r2SCAN predicts that Y4AgSeS2 (space group P2/m) has a unit cell volume (Z = 1) of 184.1 Å³.
r²SCAN+U+rVV10 predicts that C₁₄H₂₈CoNa₂O₂₀ (space group P-1) has a cell volume (65 atoms) of 557.7 Å³ and a volume per atom of 8.580 Å³.
HSE06 gives Zr4V4SiGe3 (space group Pm) a conventional cell volume of 198.5 Å³ and a number of formula units Z of 1.
r2SCAN predicts that Y₃GeS₂ (space group P-3m1) has a unit-cell volume of 137.0 Å³ and a number of atoms in the cell of 6.
r2SCAN gives TiNi (space group Cmcm) a conventional cell volume of 215.4 Å³, a number of atoms in the cell of 16 and a volume per atom of 13.46 Å³.
rev-vdW-DF2 predicts that PbGe₂C (space group P3m1) has a unit cell volume (Z = 1) of 78.51 Å³.
r²SCAN+U gives NiGeRuO₅ (space group P-1) a conventional cell volume of 163.0 Å³ and a number of atoms in the cell of 16.
PBEsol gives Sn₄Ge₃Si₃ (space group Imm2) a unit cell volume of 526.0 Å³, a number of formula units Z of 2 and a volume per atom of 26.30 Å³.
LDA gives Zn₃In₂S₆ (space group P3m1) a conventional cell volume (11 atoms) of 223.5 Å³ and a volume per atom of 20.32 Å³.
r²SCAN+D4 predicts that LiGeSeS (space group P2₁/c) has a unit-cell volume of 370.2 Å³ and a number of formula units Z of 4.
PBEsol predicts that SrCaCd₄P₄ (space group C2/m) has a volume of the unit cell of 448.0 Å³, a number of formula units Z of 2 and a volume per atom of 22.40 Å³.
r2SCAN predicts that Rb₃NbF₇ (space group Cm) has a unit cell volume (Z = 2) of 430.5 Å³.
PBEsol gives Cs₂TlH₃F₆ (space group C2/m) a unit cell volume (24 atoms) of 515.5 Å³.
vdW-DF-cx gives orthorhombic SiS₂ (space group Ibam) a unit-cell volume of 291.1 Å³, a number of atoms in the cell of 12 and a volume per atom of 24.26 Å³.
MACE-MPA-0 (machine-learned potential) predicts that CaMg2Cd3 (space group P4/mmm) has a cell volume (Z = 1) of 142.7 Å³.
r2SCAN predicts that Hg₂Mg₃S₄Se (space group R3m) has a cell volume V (hexagonal axes, 30 atoms) of 740.5 Å³.